Formula	Theory	Result
monoclinic LaTaO4 (001)/cubic MnS (100) interface	r2SCAN+rVV10 with HSE06 band edges	VBM of LaTaO4 relative to MnS -2.74 eV; CBM of LaTaO4 relative to MnS -0.57 eV
tetragonal CaHCl (001)/cubic CaO (100) interface	r2SCAN+rVV10 with HSE06 band edges	VBM of CaHCl relative to CaO -2.15 eV; CBM of CaHCl relative to CaO -2.54 eV
rhombohedral MgAl2Se4 (0001)/orthorhombic AlInN2 (110) [wurtzite (10-10)] interface	r2SCAN+rVV10 with HSE06 band edges	VBM of MgAl2Se4 relative to AlInN2 0.31 eV; CBM of MgAl2Se4 relative to AlInN2 -0.25 eV
I41/amd ZrSiO4(110) on P42/mnm MnF2(101)	r2SCAN+rVV10 with HSE06 band edges	VBM of ZrSiO4 relative to MnF2 -0.807 eV; CBM of ZrSiO4 relative to MnF2 0.865 eV